DFT results

r2SCAN-L run on scandium copper silicide (ScCuSi) (No. 194) finished: DOS near E_F (about ±0.2 eV) = 0.406 states/eV per atom
DFT-PBEsol run on Au5Ag6Ga (Immm), (001) surface, 17.9 Å film finished: DOS near E_F (about ±0.2 eV) = 0.270 states/eV per atom
DFT (LDA) run on Pt₇Al intermetallic (No. 225), +3% uniaxial strain along [111], other dimensions held (remark: doubtful: the average over energy may be far from the value at the Fermi level itself, and can even change the other way) finished: DOS near E_F (about ±0.2 eV) = 1.135 states/eV per atom
DFT (LDA) run on AuAg (P21/m), on the lattice of AuIn finished: DOS near E_F (about ±0.2 eV) = 0.294 states/eV per atom
LAK run on zirconium antimonide (Zr₃Sb₄) (No. 139) finished: DOS near E_F (about ±0.2 eV) = 0.442 states/eV per atom
mTASK run on L12 TaRh₃, -2.4% uniaxial strain along [110] finished: DOS near E_F (about ±0.2 eV) = 0.441 states/eV per atom, mean carrier speed at the Fermi energy = 6.130 10⁵ m/s
r2SCAN+SOC run on hafnium ruthenium silicide (HfRuSi) (No. 62), (010) face, 6.1 Å film finished: DOS near E_F (about ±0.2 eV) = 0.568 states/eV per atom
DFT-r2SCAN run on vanadium tungsten aluminum carbide (V₃WAl₂C₂) (No. 156), (112̄0) face, 7.3 Å film finished: DOS near E_F (about ±0.2 eV) = 0.534 states/eV per atom
DFT-PBEsol run on La₂AlCd intermetallic (No. 123), on the lattice of La2InCd finished: DOS near E_F (about ±0.2 eV) = 0.900 states/eV per atom, mean carrier speed at the Fermi energy = 2.779 10⁵ m/s
HSE12s run on Ag₂CuIn intermetallic (No. 44) finished: DOS near E_F (about ±0.2 eV) = 0.251 states/eV per atom, mean carrier speed at the Fermi energy = 14.12 10⁵ m/s
DFT (LDA) run on InPdAu6 (I4/mmm) finished: DOS near E_F (about ±0.2 eV) = 0.319 states/eV per atom
DFT-r2SCAN run on ordered W₀.₅Mo₀.₅Pt (No. 25) finished: DOS near E_F (about ±0.2 eV) = 0.632 states/eV per atom, mean carrier speed at the Fermi energy = 4.054 10⁵ m/s, directionally averaged bare plasma frequency = 5.091 eV, orientation-averaged ρλ product = 10.68 10⁻¹⁶ Ω m²
vdW-DF-cx run on copper selenide (CuSe) (No. 87) finished: DOS near E_F (about ±0.2 eV) = 0.362 states/eV per atom
DFT-PBEsol run on vanadium boride (VB₂), film, in (101̄1) orientation,, about 8 Å thick, with Ta for the outermost V finished: DOS near E_F (about ±0.2 eV) = 0.296 states/eV per atom
MS-B86bl run on PdCo4Ag (F-43m) finished: DOS near E_F (about ±0.2 eV) = 0.909 states/eV per atom, spin polarization around the Fermi energy = -67.73 %, largest single-site spin moment (m_max) = 1.938 Bohr magnetons
AM05 run on RhPtCuAl (Pmmm) finished: DOS near E_F (about ±0.2 eV) = 0.406 states/eV per atom, mean carrier speed at the Fermi energy = 3.703 10⁵ m/s
DFT-PBEsol run on Nb4ZnC2As (P-6m2), -1.5% biaxial strain in the (0001) plane finished: DOS near E_F (about ±0.2 eV) = 0.376 states/eV per atom, E_strained − E_unstrained = 6.836 meV per atom, average in-plane stress (tensile positive) = -4.699 GPa
DFT-PBEsol run on sodium lithium chromium oxide (NaLi₂CrO₄) (No. 121) finished: DOS near E_F (about ±0.2 eV) = 0.527 states/eV per atom, spin polarization around the Fermi energy = 100 %, G_Hill = 24.86 GPa, Young's modulus (Voigt–Reuss–Hill average) = 64.75 GPa, C11 = 129.1 GPa, C12 = 37.02 GPa
DFT-r2SCAN run on Cu₂CrGeSe₄ (No. 121), +3% biaxial strain in the (001) plane finished: DOS near E_F (about ±0.2 eV) = 0.224 states/eV per atom, spin polarization around the Fermi energy = 99.37 %, largest single-site spin moment (m_max) = 3.746 Bohr magnetons
DFT (LDA) run on Ir₃CuAl₄ intermetallic (No. 123) finished: DOS near E_F (about ±0.2 eV) = 0.332 states/eV per atom
DFT-HSE06 run on ZrPb₂ intermetallic (No. 63) finished: DOS near E_F (about ±0.2 eV) = 0.290 states/eV per atom
DFT-HSE06 run on ScNi₄Ga intermetallic (No. 65) finished: DOS near E_F (about ±0.2 eV) = 0.358 states/eV per atom
MS2 run on TiIrCoCu (Pmmm) finished: DOS near E_F (about ±0.2 eV) = 0.392 states/eV per atom, mean carrier speed at the Fermi energy = 4.295 10⁵ m/s, spin polarization around the Fermi energy = -34.75 %, largest single-site spin moment (m_max) = 1.202 Bohr magnetons
DFT-HSE06 run on AlTiSiN (No. 186) finished: DOS near E_F (about ±0.2 eV) = 0.461 states/eV per atom
DFT (LDA) run on Hf2ZrTaN4 (P3m1) finished: DOS near E_F (about ±0.2 eV) = 0.343 states/eV per atom
optB86b-vdW run on AlB2-type TiB2 (P6/mmm), -2.25% uniaxial strain along [11-20] finished: DOS near E_F (about ±0.2 eV) = 0.135 states/eV per atom, E_strained − E_unstrained = 8.879 meV per atom, uniaxial normal stress (compression negative) = -14.83 GPa
DFT-PBEsol run on PdNiAu₆ intermetallic (No. 139), (100) face, 10.1 Å film (remark: doubtful) finished: DOS near E_F (about ±0.2 eV) = 0.655 states/eV per atom
DFT-r2SCAN run on Ta5VMo4 (P4/mmm), (110) surface, 9.0 Å film finished: DOS near E_F (about ±0.2 eV) = 0.880 states/eV per atom
DFT-PBEsol run on RuPt₃Ni₂ intermetallic (No. 156), on the lattice of RuCo3Ni2 finished: DOS near E_F (about ±0.2 eV) = 1.298 states/eV per atom, spin polarization around the Fermi energy = -29.17 %, largest single-site spin moment (m_max) = 0.520 Bohr magnetons
AM05 run on AuCu₃ intermetallic (No. 25) finished: DOS near E_F (about ±0.2 eV) = 0.288 states/eV per atom, mean carrier speed at the Fermi energy = 9.494 10⁵ m/s
DFT-HSE06 run on VMo₂ intermetallic (No. 63), (010) face, 19.5 Å film (remark: doubtful: the k-mesh, or the interpolation on it, may be too coarse) finished: DOS near E_F (about ±0.2 eV) = 0.493 states/eV per atom
r2SCAN+SOC run on Ba₂In intermetallic (No. 189) (remark: doubtful) finished: DOS near E_F (about ±0.2 eV) = 1.172 states/eV per atom